Simulation summary

Q: What does the study of doping limits (r2SCAN+rVV10, against HSE06's band edges) give for antifluorite beryllium carbide?
A: The n-type doping limit below the conduction-band bottom is 0.35 eV, the p-type doping limit above the valence-band top is -0.77 eV and the higher doping limit is 0.35 eV.

Task: estimate the the study of doping limits (r2SCAN+rVV10, against HSE06's band edges) result for Ge₂TeSe (space group P2/m).
Answer: n-type doping limit below the conduction-band bottom 0.12 eV and p-type doping limit above the valence-band top -1.25 eV